Q: What does harmonic phonons (r²SCAN+U, with PBE+U's Born charges) give for chromium molybdenum fluoride (CrMoF6) (R-3, #148)?
A: The vibrational entropy at 298 K by r2SCAN+U is 172.0 J/(mol K), the lowest phonon among the waves that double the cell (negative if imaginary) by r2SCAN+U is 84 cm⁻¹, the ratio of the lowest phonon gap's upper edge to its lower (1 if there is no gap) by r2SCAN+U is 1.12, the highest phonon at Γ without the LO shift by r2SCAN+U is 629 cm⁻¹, the most imaginary phonon (negative, or 0 if there is none) by r2SCAN+U is 0 cm⁻¹ and the lowest optical phonon at Γ (negative if imaginary) by r2SCAN+U is 140 cm⁻¹.